We ran GGA-PBE on Ga4Al6Sn [I4/mmm, #139] and found that its cell volume is 407.0 Å³, its number of atoms in the cell is 22 and its volume per atom is 18.50 Å³. We ran PET-OMat-S (machine-learned potential) on Ir2Rh4Al3Sn3 [Pmmm, #47] and found that its unit cell volume (12 atoms) is 186.7 Å³ and its volume per atom is 15.55 Å³. When Ge2VO6 [C2/c, #15] is calculated with r2SCAN+U, the unit-cell volume (36 atoms) is 453.2 Å³ and the volume per atom is 12.59 Å³. When LiMnFeF6 [R3] is calculated with HSE06, the conventional cell volume (hexagonal axes, 27 atoms) is 329.1 Å³.